First-principles data

* Ag2KCs2Cl5 (Immm, no. 71): HSE06 hybrid DFT conventional cell volume (20 atoms) 666.6 Å³, volume per atom 33.33 Å³
* TiLiTl2Cl6 (P-3m1, no. 164): HSE06 hybrid DFT unit-cell volume (10 atoms) 268.7 Å³, volume per atom 26.87 Å³
* Mg2Li4ON2 (R3m, no. 160): r2SCAN+rVV10 cell volume (hexagonal axes, 27 atoms) 291.6 Å³, volume per atom 10.80 Å³
* GaFeLa2O6 (P21/c, no. 14): HSE06 hybrid DFT volume of the conventional unit cell 239.8 Å³, number of formula units Z 2, volume per atom 11.99 Å³
* Ir3Rh3La2B4 (P2/m, no. 10): r2SCAN meta-GGA conventional cell volume 165.2 Å³, number of formula units Z 1
* GaSb (R-3m): BEEF-vdW cell volume V (hexagonal axes) 371.6 Å³, number of formula units Z 6
* AuAgCs2Cl2Br4 (I4/mmm, no. 139): r2SCAN meta-GGA cell volume V 658.0 Å³, number of atoms in the cell 20, volume per atom 32.90 Å³
* Fe15ZnAl4 (P4/mmm): r2SCAN meta-GGA unit cell volume 241.4 Å³, number of atoms in the cell 20
* MnPt6In (P4/mmm): MS-B86bl unit cell volume (Z = 1) 122.1 Å³
* ZrPd (P4/nmm): EAM (force field) (remark: doubtful: it relaxed to a cell whose proportions differ from the given one's by over 8%) volume of the conventional unit cell 77.67 Å³, number of formula units Z 2
* GaLiCs2F6 (Fm-3m, no. 225): r2SCAN meta-GGA cell volume V (Z = 4) 622.4 Å³
* BiNa2Cs (Pmmn, no. 59): HSE06 hybrid DFT unit cell volume (Z = 2) 331.0 Å³
* Sc3V3Tl2C2 (P-4m2): PET-OMat-S (machine-learned potential) volume of the unit cell 161.7 Å³, number of atoms in the cell 10
* SnZnRb2Te4 (I-42m, no. 121): OFR2 unit cell volume (16 atoms) 546.7 Å³
* ZrHf (P-3m1, no. 164): PET-OMAD-S (machine-learned potential) volume of the conventional unit cell (6 atoms) 131.0 Å³
* Fe2Ir (Cmcm): r2SCAN meta-GGA cell volume 156.5 Å³, number of atoms in the cell 12, volume per atom 13.04 Å³
* Sn16In15SbO56 (R-3m, no. 166): r2SCAN meta-GGA cell volume V (hexagonal axes) 3234 Å³, number of formula units Z 3, volume per atom 12.25 Å³
* Bi2LuO4Cl (P4/mmm, no. 123): GGA-PBEsol cell volume V 128.6 Å³, number of atoms in the cell 8
* V5Mo4Ni (P4/mmm): r2SCAN meta-GGA cell volume V (Z = 1) 139.0 Å³, volume per atom 13.90 Å³
* Zn4Hg3S7 (I-4m2, no. 119): DFT-LDA unit cell volume (28 atoms) 586.1 Å³
* Ni5CoFe4 (P4/m, no. 83): r2SCAN meta-GGA unit cell volume (10 atoms) 110.2 Å³, volume per atom 11.02 Å³
* Hf3Lu4O12 (P-1, no. 2): r2SCAN meta-GGA cell volume (19 atoms) 240.0 Å³, volume per atom 12.63 Å³
* SnPb2Se3 (Pmmn, no. 59): r2SCAN meta-GGA unit cell volume (Z = 2) 347.9 Å³, volume per atom 28.99 Å³
* ZnHgF5 (C2/c, no. 15): r2SCAN meta-GGA unit-cell volume 395.1 Å³, number of atoms in the cell 28, volume per atom 14.11 Å³